## MgZn2-type HfMn2
PBEsol results
net spin moment: 0.25 Bohr magnetons per atom

## V-Au compound VAu3 in Pm-3m, cubic
SOGGA results
net spin moment: 0.85 Bohr magnetons per atom

## manganese copper arsenide (MnCu5As) in P4/mmm, tetragonal, under 5 GPa
r2SCAN results
net spin moment: 0.63 Bohr magnetons per atom

## cesium plutonium chloride (Cs3PuCl7) in Cm, monoclinic
r²SCAN+rVV10 results
net spin moment: 0.36 Bohr magnetons per atom

## CaRh3O4 in Pm-3n
r2SCAN results
net spin moment: 0.14 Bohr magnetons per atom

## In2GaNpBr6 in R3
r²SCAN+rVV10 results
net spin moment: 0.40 Bohr magnetons per atom

## Sr5V3O12F in P63/m
r2SCAN results
net spin moment: 0.00 Bohr magnetons per atom

## Hf4Co3Ni in R-3m
r2SCAN results
net spin moment: 0.25 Bohr magnetons per atom

## sodium lithium manganese bromide (Na3Li3MnBr8) in R-3m, rhombohedral
r²SCAN+U+rVV10 results
net spin moment: 0.00 Bohr magnetons per atom

## iron cobalt phosphide (FeCoP2) in Pmc21, orthorhombic
r2SCAN results
net spin moment: 0.06 Bohr magnetons per atom

## gallium vanadium oxide (Ga4V2O9) in P-3c1, trigonal
r²SCAN+U results
net spin moment: 0.00 Bohr magnetons per atom

## Mn-Cu-Al compound MnCu3Al4 in P4/mmm, tetragonal, (110) face, thickness t = 8.2 Å
PBEsol results
net spin moment: 0.31 Bohr magnetons per atom